Calculated properties

| Crystal | Space group | Case | Theory | Remark | Result |
|---|---|---|---|---|---|
| La3ZnAlS7 | P63, hexagonal | 600 K | r2SCAN meta-GGA | - | median phonon mean free path for heat conduction 16 nm; median heat-carrier speed 2.3 km s⁻¹; median relaxation time τ of the heat carriers 7.0 ps |
| SrPdCl6 | R-3m, rhombohedral | - | r2SCAN+rVV10 shifted to the HSE06 gap | - | index of refraction at 589 nm for light polarized perpendicular to the c-axis 3.08; RI at 589 nm (along c) 3.55 |
| bilayer with GeH on top of ZrNBr | - | - | HSE06 with r2SCAN's spin-orbit shift | - | calculated band gap Eg of the bottom layer 2.58 eV; calculated band gap Eg of the top layer 1.95 eV |
| SrLaCuAlO5 | Pbcm, orthorhombic | - | r2SCAN meta-GGA | - | average spin moment per Cu atom including induced moments 0.62 μ_B |
| ScHfBi | P4/nmm, tetragonal | - | PET-OMAD-S (machine-learned potential) | - | wavenumber of the lowest-lying optical phonon at the Brillouin zone centre (negative if imaginary) 66.58 cm-1 |
| Sc2O3 | R-3 | - | r2SCAN with spin–orbit coupling | - | SOC-induced valence-band spin splitting 0.00 meV; valence-band spin-splitting coefficient α 0.00 eV Å; energy separation of the spin-split conduction bands 0.00 meV; CB spin-splitting coefficient α 0.00 eV Å |
| Sr5InSe6 | C2/m, monoclinic | - | r2SCAN+rVV10 | - | electric field gradient (EFG) Vzz at indium nuclei -0.14 ×10²¹ V/m²; η of the EFG at In 0.13; size of the In NMR quadrupolar coupling CQ 2.60 MHz; highest zero-field quadrupole resonance frequency of the In nuclei 0.433 MHz |
| chalcopyrite-type CuPN2 | - | - | mTASK | - | lowest photon energy hν with α ≥ 10 μm⁻¹ 3.924 eV; reflectance (589 nm) 16.44 %; index of refraction n for 589 nm light 2.364; optical extinction coefficient at a wavelength of 589 nm 0.000; index of refraction n for 193 nm light 2.209; optical extinction coefficient at a wavelength of 193 nm 0.868 |
| Li8N2Se | I41md, tetragonal | N vacancy, growth conditions most conducive to defect formation | r2SCAN with HSE06 band edges | - | charge-state +3 formation energy (EF at the VB maximum) -2.54 eV; charge-state +2 formation energy (EF at the VB maximum) -1.95 eV; charge-state +1 formation energy (EF at the VB maximum) -0.71 eV; charge-state 0 formation energy (EF at the VB maximum) 2.23 eV; charge-state -1 formation energy (EF at the VB maximum) 5.46 eV |
| AgCoCr4Se8 | F-43m | at 600 K | r2SCAN meta-GGA | - | wavenumber below which modes carry 50% of the heat in a polycrystal with 100 nm grains 44 cm-1; wavenumber below which modes carry 90% of the heat in a polycrystal with 100 nm grains 118 cm-1 |
| Y3Pd5Cu2 | P4/mbm, tetragonal | - | r2SCAN meta-GGA | - | ρλ along the worst axis 29.5 ×10⁻¹⁶ Ω m² |
| Ta6VOs | I4/mmm, tetragonal | - | r2SCAN meta-GGA | - | hyperbolic spectral bandwidth Δ(ħω) 0.00 eV; mean imaginary part of the interband dielectric function from 800 to 2500 nm 39 |
| TaNb2S2Se4 | P3m1, trigonal | fixed TaPt2S2Se4 cell | rVV10 | - | density of states within about 0.2 eV of the Fermi energy 0.858 states/eV per atom |
| α-quartz GeO2 | P3121 | at 300 K | r2SCAN meta-GGA | - | median group speed of heat-carrying modes in the direction of best heat conduction 2.3 km s⁻¹; κ-weighted median phonon lifetime for transport along the most conductive direction 12 ps |
| Ir(100)/NbPd3(001) junction, coincidence cell 2 | - | - | r2SCAN+rVV10 | - | interface separation energy 7.36 J/m²; closest atomic contact across the interface 2.72 Å; work function difference (film minus the substrate) 0.904 eV |
| BaZnCd | C2/m, monoclinic | - | HSE06 hybrid DFT | - | heat of formation -0.3 eV per atom |
| NbW5V2 | I4/mmm, tetragonal | - | HSE06 hybrid DFT | - | wavenumber of the lowest-lying optical phonon at the Brillouin zone centre (negative if imaginary) 143.9 cm-1 |
| Cs2HgClBr3 | Immm, orthorhombic | (100) in-plane biaxial strain of -0.5% | GGA-PBEsol | - | atomic volume 37 Å³/atom |
| InSb2Se | P-1, triclinic | - | r2SCAN meta-GGA | - | atomic volume 35 Å³/atom |
| HfTi2Zn9 | R-3m, rhombohedral | - | r2SCAN meta-GGA | - | plasma frequency 2.76 eV; √⟨v_F²⟩ 3.50 ×10⁵ m/s; electrical resistivity times electron MFP 24.9 ×10⁻¹⁶ Ω m²; minimum plasma energy ħω_p 2.74 eV; ωp,max 2.82 eV; resistivity–mean free path product along the best axis 24.4 ×10⁻¹⁶ Ω m² |
| C10H8N2O | P-1 | - | r2SCAN+rVV10 | - | elastic modulus c45 1.4 GPa; elastic modulus c46 -0.5 GPa; elastic modulus c56 -0.4 GPa |
| Mg2Sn(111) deposited on RbDyO2(0001) | - | - | r2SCAN+rVV10 with HSE06 band edges | 4f levels left out | valence band discontinuity ΔEv (positive if higher in the film) 0.645 eV; conduction band discontinuity ΔEc (positive if higher in the film) -4.35 eV |
| Al4PAsSb2 | R3m, rhombohedral | +3.6% shear, axes [1-100] and [11-20] | PET-MAD-S 1.6 (machine-learned potential) | - | wavenumber of the lowest-lying optical phonon at the Brillouin zone centre (negative if imaginary) 45.63 cm-1 |
| CdCoIO6 | P312 | - | r2SCAN meta-GGA | - | electron effective mass m* 0.48 m_0 |
| La2MgPb | Fm-3m | - | PET-MAD-S 1.6 (machine-learned potential) | - | atomic volume 32 Å³/atom |
| Cs3LiU2Te6 | C2/m, monoclinic | - | r2SCAN+rVV10 | - | avg. Bader vol. (Cs) 40.1 Å^3; avg. Bader vol. (Li) 4.8 Å^3; avg. Bader vol. (U) 23.1 Å^3; avg. Bader vol. (Te) 49.9 Å^3 |
| C15 DyMn2 | - | - | r2SCAN meta-GGA | - | electric field gradient (EFG) Vzz at manganese nuclei -2.04 ×10²¹ V/m²; η of the EFG at Mn 0.95; size of the Mn NMR quadrupolar coupling CQ 16.3 MHz; highest zero-field quadrupole resonance frequency of the Mn nuclei 4.34 MHz |
| Mo(100)/monoclinic Al2O3(100) junction | - | - | r2SCAN+rVV10 | this method failed a lab check: work of separation | interface separation energy 1.23 J/m² |
| C6H16Br6N4O4Re | P-1, triclinic | - | r2SCAN+rVV10 | - | C 2p PDOS per atom integrated over occupied states 2.4; centroid of the occupied C 2p PDOS (E_VBM = 0) -6.02 eV; O 2p PDOS per atom integrated over occupied states 5.0; centroid of the occupied O 2p PDOS (E_VBM = 0) -5.18 eV; Br 4p PDOS per atom integrated over occupied states 5.4; centroid of the occupied Br 4p PDOS (E_VBM = 0) -2.06 eV |
| Mg4Pt2In3 | C2/m | - | r2SCAN meta-GGA | - | L* value 84; CIE a* 1; color parameter b* 3; metric chroma C*ab 3 |
| Ca3Hf2ZrN6 | C2/m, monoclinic | 300 K | r2SCAN meta-GGA | - | wavenumber below which modes carry 50% of the heat in a polycrystal with 100 nm grains 129 cm-1; wavenumber below which modes carry 90% of the heat in a polycrystal with 100 nm grains 341 cm-1 |
| VFe14Ga | Cmmm, orthorhombic | - | r2SCAN meta-GGA | - | elastic modulus c11 216 GPa; elastic modulus c12 148 GPa; elastic modulus c13 126 GPa; elastic modulus c22 285 GPa; elastic modulus c23 64.8 GPa; elastic modulus c33 314 GPa |